* hexagonal Rb3Sb (space group P63/mmc), Sr on Rb's site, site 2b at 0 0 0.25, in the growth that favours it most: r2SCAN+rVV10 with HSE06 band edges formation energy in the +1 charge state with the Fermi level at the valence band maximum -0.37 eV, formation energy in the 0 charge state with the Fermi level at the valence band maximum 0.26 eV
* Cu2InAlS4 (space group I-42m), Al vacancy, in the growth that favours it most: r2SCAN with HSE06 band edges formation energy in the -3 charge state with the Fermi level at the valence band maximum 5.08 eV
* ZnIn2SnP4 (space group I-42m), O on P's site, in the growth that favours it most: r2SCAN with HSE06 band edges formation energy in the +1 charge state with the Fermi level at the valence band maximum 0.95 eV, formation energy in the 0 charge state with the Fermi level at the valence band maximum 2.13 eV, formation energy in the -1 charge state with the Fermi level at the valence band maximum 2.93 eV, formation energy in the -2 charge state with the Fermi level at the valence band maximum 5.01 eV
* CdZn3O4 (space group Pmn2_1, orthorhombic), antisite Cd on the Zn sublattice, Wyckoff site 4b, x = 0.25, y = 0.34, z = 0.5, growth conditions minimizing the defect formation energy: r2SCAN with HSE06 band edges formation energy in the 0 charge state with the Fermi level at the valence band maximum 0.37 eV
* Na2BeB2O5 (space group C2/c, monoclinic), O vacancy, Wyckoff position 8f (0.16, 0.33, 0.66), at the chemical potential limit most favorable to the defect: r2SCAN with HSE06 band edges (remark: further charges may be stable) formation energy in the +2 charge state with the Fermi level at the valence band maximum -4.10 eV, formation energy in the +1 charge state with the Fermi level at the valence band maximum -1.45 eV, formation energy in the 0 charge state with the Fermi level at the valence band maximum 2.04 eV
* YWN3 (space group C2/c, monoclinic), C replacing N, Wyckoff position 8f (0.14, 0.5, 0.44), at the chemical potential limit most favorable to the defect: r2SCAN with HSE06 band edges (remark: further charges may be stable) formation energy in the +3 charge state with the Fermi level at the valence band maximum -1.36 eV, formation energy in the 0 charge state with the Fermi level at the valence band maximum 2.88 eV, formation energy in the -1 charge state with the Fermi level at the valence band maximum 3.94 eV
* Sr3ZnPdO6 (space group R-3c, rhombohedral), N replacing O, under the most favorable growth conditions for the defect: r2SCAN with HSE06 band edges formation energy in the +2 charge state with the Fermi level at the valence band maximum 2.37 eV, formation energy in the +1 charge state with the Fermi level at the valence band maximum 3.08 eV, formation energy in the 0 charge state with the Fermi level at the valence band maximum 4.20 eV, formation energy in the -1 charge state with the Fermi level at the valence band maximum 6.35 eV
* Mg2CdZnSe4 (space group I-42m, tetragonal), Al replacing Mg, under the most favorable growth conditions for the defect: r2SCAN+rVV10 with HSE06 band edges formation energy in the +1 charge state with the Fermi level at the valence band maximum -1.79 eV, formation energy in the 0 charge state with the Fermi level at the valence band maximum 0.89 eV
* Mg8B5N10I (space group Imma), B on N's site, site 16j at 0.14 0.12 0.1, in the growth that favours it most: r2SCAN with HSE06 band edges (remark: further charges may be stable) formation energy in the +4 charge state with the Fermi level at the valence band maximum -1.14 eV, formation energy in the +3 charge state with the Fermi level at the valence band maximum -0.68 eV, formation energy in the +2 charge state with the Fermi level at the valence band maximum 0.67 eV, formation energy in the +1 charge state with the Fermi level at the valence band maximum 1.88 eV, formation energy in the 0 charge state with the Fermi level at the valence band maximum 3.78 eV, formation energy in the -1 charge state with the Fermi level at the valence band maximum 6.70 eV
* PdSe (space group P42/mbc), interstitial Se, in the growth that favours it most: r2SCAN with HSE06 band edges (remark: further charges may be stable) formation energy in the +4 charge state with the Fermi level at the valence band maximum 0.76 eV, formation energy in the +3 charge state with the Fermi level at the valence band maximum 0.86 eV, formation energy in the +2 charge state with the Fermi level at the valence band maximum 1.22 eV, formation energy in the +1 charge state with the Fermi level at the valence band maximum 1.88 eV, formation energy in the 0 charge state with the Fermi level at the valence band maximum 2.78 eV
* thortveitite-type Sc2Ge2O7, O vacancy, 2c position, (x, y, z) = (0, 0, 0.5), growth chemical potentials minimizing the defect's E_form: r2SCAN with HSE06 band edges (remark: further charges may be stable; The perfect crystal gains by a distortion that a defect or a carrier set off in another calculation, so it is probably unstable at 0 K, and these numbers are for the undistorted form) formation energy in the +2 charge state with the Fermi level at the valence band maximum -5.88 eV, formation energy in the 0 charge state with the Fermi level at the valence band maximum 0.19 eV
* 2H-MoTe2 (space group P6_3/mmc, hexagonal), Mo vacancy, under the most favorable growth conditions for the defect: r2SCAN+rVV10 with HSE06 band edges formation energy in the +2 charge state with the Fermi level at the valence band maximum 2.87 eV, formation energy in the +1 charge state with the Fermi level at the valence band maximum 2.67 eV, formation energy in the 0 charge state with the Fermi level at the valence band maximum 2.93 eV, formation energy in the -1 charge state with the Fermi level at the valence band maximum 3.64 eV, formation energy in the -2 charge state with the Fermi level at the valence band maximum 4.56 eV, formation energy in the -3 charge state with the Fermi level at the valence band maximum 5.83 eV